Calculated properties

With r2SCAN+U, we obtain for CaNiF6 (No. 148) (for T = 300 K) a phonon frequency at 50% of cumulative κ_lat (grain size 100 nm) of 46 1/cm and a phonon frequency at 90% of cumulative κ_lat (grain size 100 nm) of 243 1/cm.
With r2SCAN+SOC, we obtain for Ag2ZnPbS4 (I-4) (remark: doubtful: the gap is so narrow that the bands may be crossed or inverted) a calculated bandgap energy of 0.06 eV.
With DFT (r2SCAN), we obtain for Pd2AgAu (P4/mmm) a mean atoms-in-molecules (AIM) charge on Pd of -0.02 e, a mean atoms-in-molecules (AIM) charge on Ag of 0.24 e and a mean atoms-in-molecules (AIM) charge on Au of -0.20 e.
Calculations on Hf3Ti3NiSb2 (No. 189) with DFT (r2SCAN) yield an electric field gradient V_zz at Sb of 5.99 ×10²¹ V/m², an asymmetry parameter of the electric field gradient at Sb of 0.18, a Sb quadrupolar coupling constant C_Q (absolute value) of 78.6 MHz and a position of the highest-frequency peak in the antimony NQR spectrum of 23.4 MHz.
With Stillinger-Weber (force field), we obtain for Cd2Zn2S3Se (No. 25) a lowest optical-branch frequency at the BZ center (negative for an imaginary mode) of 69.90 1/cm.
Calculations on Sc5ZrZn4 (No. 123) with DFT (r2SCAN) yield a 400–700 nm absorption cross section per volume of a sphere in water in the small-particle limit of 18 μm²/μm³ and a 700–1350 nm absorption cross section per volume of a sphere in water in the small-particle limit of 7.5 μm²/μm³.
With DFT (r2SCAN), we obtain for ScRhBi (No. 216) a bulk modulus K of 109 GPa.
Calculations on Cs2PtCl2Br2 (Pmm2) with DD-r2SCANH yield a calculated minimum vertical band gap of 5.397 eV.